Within PBE+U, F6Mn2Rb in #74 is found to have a total magnetic moment per formula unit of 9.0 μB. As5La3Ta in #193 was studied in DFT-r2SCAN, where its total magnetic moment per formula unit equals 0.00 μ_B. C22H3 in P-1 was studied in r²SCAN+rVV10, where its magnetic moment equals 0.00 μB/formula unit. SrMg4 in I4/mmm was studied in DFT-r2SCAN, where its magnetic moment equals 0.00 μB/formula unit. AgAl6Co6Cu2 in #69 was studied in DFT-r2SCAN (remark: another spin order may be lower), where its total spin moment equals 8.17 μB per formula unit. H4O4P2Zn in #51 was studied in r²SCAN+rVV10, where its M_tot equals 0.00 μB per formula unit. Be3CoSe4 in #215 was studied in DFT-r2SCAN, where its magnetic moment per formula unit equals 0.00 μB. Within DFT-HSE06, CdGd3O in #166 is found to have a total spin moment per formula unit of 0.00 μB. KBiTa4O4F16 in Pnn2 was studied in r²SCANh, where its magnetic moment equals 0.00 μB/formula unit. Within DFT-r2SCAN, LiCo6P4 in P-6m2 is found to have a total magnetic moment of 0.00 μB/formula unit. CrMoO5 in #85 was studied in DFT-r2SCAN (remark: another spin order may be lower), where its total magnetic moment equals 2.00 μB per formula unit. CuGaTe2 in #33 was studied in r²SCAN+rVV10, where its magnetic moment equals 0.00 μB per formula unit. Within r²SCAN+U, tetragonal double perovskite FeNbO6Sr2 is found to have a magnetic moment per formula unit of 0.00 μB. Within DFT-r2SCAN, F7MnRb3 in #127 is found to have a M_tot of 3.00 μB per formula unit. Within revTPSS, Cl2Ni in #102 is found to have a total magnetic moment of 0.00 μB/formula unit. κ-AlCFe3 was studied in DFT-r2SCAN, where its net moment equals 5.72 μB/formula unit.